DFT results

| Compound | Space group | Case | Theory | Remark | Result |
|---|---|---|---|---|---|
| PuCdK₂S₄ | P2/m | - | r²SCAN+rVV10 | - | magnetic moment per atom 0.50 μB per atom |
| Ti₃CuS₆ | R-3 | - | r2SCAN | - | elastic constant C11 167 GPa; elastic constant C12 40.1 GPa; elastic constant C13 30.9 GPa; elastic constant C33 105 GPa; elastic constant C44 23.7 GPa; elastic constant C14 -0.3 GPa |
| SrSeO4 | Cmcm | at 300 K | r2SCAN | - | constant-volume heat capacity 1.97 MJ/(m³ K) |
| Ba2HI2Cl | P-4m2 | - | r²SCAN+rVV10 | - | m* of holes parallel to the (001) plane 3.1 mₑ; hole mass parallel to the c-axis 2.2 mₑ |
| Mg2Hf3Pt3 | P63/mcm | - | r2SCAN | - | zz component of the Mg electric-field-gradient tensor in its principal axis system 0.01 ×10²¹ V/m²; Hf quadrupolar asymmetry parameter η_Q 0.90 |
| ordered CuInTe₁.₅S₀.₅ | C2 | electrons | r²SCAN+SOC | The undoped crystal's own electrons and holes change the coefficient by 10 μV/K or more up to 10¹⁸ per cm³ at 600 K and up to 10¹⁹ at 900 K, and the second set's often at heavier doping and lower temperature too. Those values hang on the gap, and on giving electrons and holes the same relaxation time. r2SCAN usually makes a gap too narrow. HSE06 gives these bands a gap of 0.85 eV | peak thermoelectric power factor per relaxation time at room temperature for a thermopower magnitude of 100 μV/K or more 0.93 ×10¹⁰ W/(m K² s); peak thermoelectric power factor per relaxation time at 600 K for a thermopower magnitude of 100 μV/K or more 11 ×10¹⁰ W/(m K² s) |
| wurtzite-stannite SnHgAg₂Se₄ | - | -2% uniaxial deformation along [001] | HSE06 | - | theoretical bandgap 0.47 eV |
| Sn₅In₂Zn₅N₁₂ | Pc | (110) facet | r²SCAN+rVV10 | - | specific surface energy 1.72 J/m^2 |
| Ia-3d Y3Al5O12(110) on Pm-3m KZnF3(110) | - | - | r²SCAN+rVV10 | - | shortest film–substrate distance 1.73 Å |
| TeSe₅ | C2 | (20-1) facet, a half layer of Se termination above Se and Se, from the bulk band edges | HSE06 | - | CBM depth below vacuum 4.02 eV |
| K2NiF4-type FeSr₂O₄ | - | (101) facet, a half layer of FeO termination above O | r2SCAN | - | E_vac − E_F 4.54 eV |
| Rb₃GePSe₇ | P-1 | - | r²SCAN+rVV10 | - | electron density-of-states effective mass 2.4 mₑ; conduction band effective density of states N_c at room temperature 9.4e+19 cm⁻³; energy separation to the next conduction band 0.16 eV; m_h* 7.3 mₑ; valence-band density-of-states effective mass 6.9 mₑ; VB effective density of states at room temperature 4.6e+20 cm⁻³ |
| ZrO₂ covered by Ir₃Zn | - | - | r²SCAN with HSE06 band edges | a learned potential made the glass; doubtful | p-type Schottky barrier height 3.428 eV |
| Tl₃K₃H₄F₂ | C2 | - | PBEsol | without LO-TO splitting | highest optical phonon frequency at Γ 833 cm-1 |
| Ni₄Zr₂ScGe₄ | Immm | - | r2SCAN | - | magnitude of C_Q(Zr) 19.1 MHz; max. NQR freq. (Zr) 5.25 MHz; zz component of the Ni electric-field-gradient tensor in its principal axis system -1.33 ×10²¹ V/m²; Ni quadrupolar asymmetry parameter η_Q 0.99; magnitude of C_Q(Ni) 5.19 MHz; max. NQR freq. (Ni) 2.99 MHz |
| HfTa2 | P63/mmc | - | PBEsol+SOC | - | transition temperature T_c calculated with μ* set to 0.10 4.3 K; transition temperature T_c calculated with μ* set to 0.16 2.2 K |
| amorphous B61H23N16 at 2.078 g/cm³ | - | - | r²SCAN+rVV10 | a learned potential made the glass; this method failed its lab check; its conductivities tend to be low | κ_AF(300 K) 1.20 W/mK; thermal diffusivity D at room temperature 0.532 mm²/s |
| Sb₂SO₆ | C2/c | - | r2SCAN | - | E_form -1.38 eV per atom |
| Sc2Cu2Zn | P4/mbm | - | SG4 | - | average DOS within approximately ±0.4 eV of the Fermi level 0.840 states/eV per atom |
| KSmF4 | Pnma | at 300 K | r2SCAN | - | frequency at 50% cumulative lattice thermal conductivity for 100 nm grains 67 cm-1; frequency at 90% cumulative lattice thermal conductivity for 100 nm grains 162 cm-1 |
| IrNiSrAs₂ | I-4m2 | - | r2SCAN | - | elastic shear modulus 31.0 GPa; tensile modulus 82.9 GPa; Poisson's ratio 0.34; D_calc 8.36 g/cm^3; B 82.3 GPa; universal anisotropic index 0.66 |
| ZnPdSr₂ | R3m | (11-20) facet, 4.4 Å thin film | PBEsol | - | average DOS within approximately ±0.2 eV of the Fermi level 0.408 states/eV per atom |
| cubic CdF₂ | - | - | r2SCAN | - | electron–LO-phonon coupling constant α_e 2.69; polaron binding energy for electrons 134 meV; polaronic electron mass 0.70 mₑ; hole Fröhlich coupling constant 7.29; ⟨ħω_LO⟩ 48 meV |
| Ga₂MgTe₄ | I-42m | - | r²SCAN+rVV10 | - | K_0 34 GPa |
| orthorhombic TiSi (001) contact on monoclinic Lu₂SiO₅ (20-1) | - | - | r²SCAN+rVV10 with HSE06 band edges | this method failed a lab check: a barrier's change between two metals on one substrate | n-type Schottky barrier height 2.04 eV; p-type Schottky barrier height 4.48 eV |
| La₃Te₄ | I-43d | - | r2SCAN | - | E_form -1.86 eV per atom |
| HgK₂Br₂Cl₂ | Pbam | - | r²SCAN+rVV10 | - | zz component of the K electric-field-gradient tensor in its principal axis system -0.90 ×10²¹ V/m²; K quadrupolar asymmetry parameter η_Q 0.00; magnitude of C_Q(K) 1.31 MHz; max. NQR freq. (K) 0.655 MHz; zz component of the Br electric-field-gradient tensor in its principal axis system -13.7 ×10²¹ V/m²; Br quadrupolar asymmetry parameter η_Q 0.41 |
| Al₂InPd₅Ca₂ | P4/mbm | - | r2SCAN | - | reflectivity at 450 nm 53 %; reflectivity at 550 nm 62 %; reflectivity at 633 nm 67 %; reflectivity at 650 nm 68 % |
| Mo₃TaSe₇Te | P3m1 | point defect Br_Te, 1/4 substitution | LDA | doubtful: it includes the strain energy of another functional's geometry | substitution energy E_sub -0.72 eV |
| Ag₄LaSi₂ | P2/m | - | OFR2 | - | average DOS within approximately ±0.4 eV of the Fermi level 0.342 states/eV per atom |
| WGaScO₆ | P-31c | - | LDA | doubtful: it includes the strain energy of another functional's geometry | E_form -2.74 eV per atom |
| MgPtIrO6 | P-31c | - | r2SCAN | - | zz component of the Mg electric-field-gradient tensor in its principal axis system 0.156 ×10²¹ V/m²; Mg quadrupolar asymmetry parameter η_Q 0.62; magnitude of C_Q(Mg) 0.750 MHz; max. NQR freq. (Mg) 0.211 MHz; zz component of the O electric-field-gradient tensor in its principal axis system -9.37 ×10²¹ V/m²; O quadrupolar asymmetry parameter η_Q 0.61 |